crystal	symmetry	case	functional	result
BaCu4S3	Cmcm	(010) surface, ending in Ba over 2 S	r2SCAN	energy of occupied surface states above the valence band maximum 0.19 eV; azimuthally averaged tensile surface stress -0.7 N/m
Ba$_3$In(BO$_3$)$_3$(11-20) surface	R-3	terminated by half a layer of Ba$_2$O$_2$, with Ba beneath	r2SCAN	energy of occupied surface states above the valence band maximum 0.30 eV; azimuthally averaged tensile surface stress 0.6 N/m
Sr$_2$WO$_5$(100) surface	C2/c	Sr-terminated, with 2 O beneath	r2SCAN	energy of occupied surface states above the valence band maximum 0.10 eV; azimuthally averaged tensile surface stress 1.4 N/m
K$_2$Na(CO$_3$)(HCO$_3$)·2H$_2$O(011) surface	Pnma	OH-terminated, with H beneath	r²SCAN+rVV10	energy of occupied surface states above the valence band maximum 0.44 eV; azimuthally averaged tensile surface stress 0.1 N/m
umbite (K$_2$ZrSi$_3$O$_9$·H$_2$O)	-	(001) slab, H-terminated, with H, O, half a layer of O, Si, half a layer of O, KO and KO beneath	r2SCAN	energy of occupied surface states above the valence band maximum 1.89 eV; surface LUMO depth below the bulk conduction band minimum 0.24 eV; azimuthally averaged tensile surface stress 0.3 N/m
Cs$_3$Yb(SO$_4$)$_3$(010) surface	Cc	CsO-terminated, with Cs beneath	r2SCAN	energy of occupied surface states above the valence band maximum 0.12 eV; azimuthally averaged tensile surface stress 0.1 N/m